| Formula | Space group | Functional | Bare Drude plasma energy [eV] | Minimum unscreened plasma energy over polarizations [eV] | Lowest volume plasmon energy E<sub>p</sub> [eV] | Plasmonic quality factor −ε<sub>1</sub>/ε<sub>2</sub> at 633 nm | Solar absorptance of an opaque sample [%] | T<sub>vis</sub> of a 10 nm film [%] |
|---|---|---|---|---|---|---|---|---|
| PdRh2Te6 | P-31m | r2SCAN+rVV10 | 4.78 | 4.02 | 18.81 | 0.16 | 39 | 21 |